Calculated properties

monoclinic Ti-Nb-In compound Ti4Nb2In in C2/m, monoclinic was studied in DFT-r2SCAN, where its quadrupole coupling size (In) equals 221 MHz and its highest NQR line (In) equals 36.7 MHz. Within DFT-r2SCAN, orthorhombic Hf-Zr compound HfZr2 in Cmcm, orthorhombic is found to have a states at the Fermi level per eV per atom of its element (Hf 5d) of 0.63 and a states at the Fermi level per eV per atom of its element (Zr 4d) of 0.67.